{"formula": "monoclinic ZrO2", "case": "Sc–La complex (Sc_{Zr}–La_{Zr})", "xc": "r2SCAN", "metastable transition level above valence band (-1/-2) [eV]": 0.64}
{"formula": "baddeleyite-type HfO2", "case": "O–Si complex (O_{i}–Si_{Hf})", "xc": "HSE06", "remark": "some electrons of Si_Hf–O_i(-4) may be the host's own; Si_Hf–O_i(-4) may not be converged", "metastable transition level above valence band (-3/-4) [eV]": 5.23, "metastable transition level below conduction band (-3/-4) [eV]": 0.45}
{"formula": "α-quartz SiO2", "sg": "P3221", "case": "K–Zr complex (K_{i}–Zr_{Si})", "xc": "r2SCAN", "metastable transition level above valence band (+1/0) [eV]": 5.64}